Simulation summary

1. tetragonal In₄NiAg in I422, #97: SevenNet-l3i5 (machine-learned potential) conventional cell volume (Z = 2) 250.4 Å³
2. orthorhombic Sn₂Pb₄S₂Te₃Se in Amm2, #38: GGA-PBEsol conventional cell volume 715.9 Å³, number of formula units Z 2